First-principles data

Compound, Space group, Functional, Result
Hf₂Zr₂C₃N, R3̄m, SevenNet-l3i5 (machine-learned potential), "volume of the unit cell (hexagonal axes, Z = 3) 304.9 Å³"
La₂FeO₄, I4/mmm, PBEsol, volume of the unit cell 182.2 Å³; number of formula units Z 2; volume per atom 13.01 Å³
CaIrO3-type NaCoF₃, -, PBEsol, volume of the unit cell (Z = 4) 223.2 Å³
PtRh, Pmmn, rMS-RPBEl, volume of the unit cell (Z = 2) 57.33 Å³
Pd6Si, Cmcm, r2SCAN, volume of the unit cell (Z = 4) 413.3 Å³; volume per atom 14.76 Å³
Bi₂TaNbO₈, P2, HSEsol+SOC, volume of the unit cell 154.8 Å³; number of formula units Z 1
Sr₆PtBi₂, P6̄2m, r2SCAN, volume of the unit cell (9 atoms) 328.9 Å³
Sc₂RhGa, Fm3̄m, r2SCAN, volume of the unit cell 282.6 Å³; number of atoms in the cell 16; volume per atom 17.66 Å³
SrVO₃, C222₁, r2SCAN, volume of the unit cell (Z = 8) 478.0 Å³; volume per atom 11.95 Å³
ZrO2, C2/m, PBEsol, volume of the unit cell 265.0 Å³; number of atoms in the cell 18
Li₃PSe₄, P4̄3m, r2SCAN+rVV10, volume of the unit cell (8 atoms) 237.8 Å³; volume per atom 29.72 Å³
ZrNiZnSi₂, I4̄m2, AM05, volume of the unit cell (Z = 2) 141.4 Å³
TiVN, Pnma, r2SCAN, volume of the unit cell 134.4 Å³; number of atoms in the cell 12
LuTaCN, P4/nmm, r2SCAN+rVV10, volume of the unit cell (8 atoms) 95.68 Å³
CuPt-ordered Ga₀.₅Al₀.₅As, -, WC, "volume of the unit cell (hexagonal axes, 12 atoms) 277.5 Å³; volume per atom 23.12 Å³"
Ag2ZnSiSe4, Pmn21, mBEEF, volume of the unit cell (Z = 2) 392.8 Å³; volume per atom 24.55 Å³
Mg₅ZnO₆, P3̄m1, MACE-MPA-0 (machine-learned potential), volume of the unit cell (Z = 1) 116.8 Å³
Sb₂S₃, C2/m, SevenNet-0+D3(BJ) (machine-learned potential), volume of the unit cell (20 atoms) 461.7 Å³; volume per atom 23.09 Å³
Ti₄W₅, P3̄m1, PBEsol, volume of the unit cell (Z = 1) 140.4 Å³
LiCaP, P6̄2m, LDA, volume of the unit cell 164.4 Å³; number of atoms in the cell 9; volume per atom 18.26 Å³
BaB₃C₅, Amm2, PBEsol, volume of the unit cell 248.5 Å³; number of atoms in the cell 18
PdPt₂Sb₂, R3̄m, SG4, "volume of the unit cell (hexagonal axes, Z = 3) 290.9 Å³"
GaInPAs, P222₁, r2SCAN, volume of the unit cell 193.3 Å³; number of formula units Z 2
AuPbAs, P3m1, HSE06, volume of the unit cell (Z = 1) 72.99 Å³; volume per atom 24.33 Å³
hexagonal GaTe, P6₃/mmc, LDA, volume of the unit cell 234.0 Å³; number of atoms in the cell 8
NaCrTe₂, R3̄m, r2SCAN, volume of the unit cell (hexagonal axes) 380.4 Å³; number of atoms in the cell 12
rock-salt PbTe, -, MACE-MPA-0 (machine-learned potential), volume of the unit cell (Z = 4) 283.0 Å³; volume per atom 35.37 Å³
KAcCl₄, Fd3̄m, r2SCAN, volume of the unit cell (Z = 16) 3006 Å³
Li₃AgU₃Se₈, R3̄m, r2SCAN, volume of the unit cell (hexagonal axes) 1112 Å³; number of atoms in the cell 45; volume per atom 24.72 Å³
HfTi₅C₃N₃, Cm, PET-MAD-S 1.6 (machine-learned potential), volume of the unit cell (Z = 2) 245.8 Å³; volume per atom 10.24 Å³
InGa₂Al₂As₅, Cm, PET-MAD-S 1.6+D3(BJ) (machine-learned potential), volume of the unit cell 470.1 Å³; number of formula units Z 2
vacancy-ordered double perovskite Rb₂WCl₆, Fm3̄m, PET-MAD-S 1.6 (machine-learned potential), volume of the unit cell 972.9 Å³; number of formula units Z 4